DFT results

Compound & Symmetry & Functional & Remark & Result \\
\hline
zircon-type europium vanadate & - & vdW-DF3-opt2 & - & cell volume 337.2 Å³; number of formula units Z 4 \\
Cu2MgSiSe2S2 & Pmn2_1 & HSE06 & - & cell volume (Z = 2) 328.8 Å³ \\
LuAP & R3c & MACE-MPA-0 (machine-learned potential) & - & cell volume (hexagonal axes, 30 atoms) 307.3 Å³; volume per atom 10.24 Å³ \\
Hf3TiRh2 & P4/mmm & r2SCAN & - & cell volume (6 atoms) 107.4 Å³ \\
HgIO3 & P-1 & r2SCAN+rVV10 & - & cell volume 178.1 Å³; number of atoms in the cell 10 \\
SrBiFe3O7 & P2_1 & r2SCAN+U & - & cell volume 354.2 Å³; number of formula units Z 2 \\
TiMo3S4Se4 & P3m1 & GFN1-xTB (tight binding) & doubtful: it relaxed to a cell whose proportions differ from the given one's by over 8% & cell volume (Z = 1) 226.7 Å³ \\
zinc-blende InSb & F-43m & PBEsol & - & cell volume 276.4 Å³; number of atoms in the cell 8 \\
MgInO2 & I4/mmm & r2SCAN & - & cell volume (Z = 40) 2245 Å³; volume per atom 14.03 Å³ \\
NbCoB2 & Pnma & r2SCAN+rVV10 & - & cell volume (Z = 4) 151.0 Å³ \\
DyPdSb & P6_3mc & r2SCAN & - & cell volume (Z = 2) 134.0 Å³; volume per atom 22.34 Å³ \\
wolframite-type zinc tungstate & - & r2SCAN & - & cell volume 132.4 Å³; number of atoms in the cell 12 \\
Pt2Ti4N3 & P-3m1 & PBEsol & - & cell volume 102.0 Å³; number of atoms in the cell 9; volume per atom 11.33 Å³ \\
Hf2InN & R3m & r2SCAN & - & cell volume (hexagonal axes, Z = 3) 200.1 Å³; volume per atom 16.68 Å³ \\
Li3SbSe3S & Cm & r2SCAN & - & cell volume 390.4 Å³; number of formula units Z 2 \\
V2TaMoO8 & Cmmm & SevenNet-l3i5 (machine-learned potential) & - & cell volume 274.4 Å³; number of formula units Z 2 \\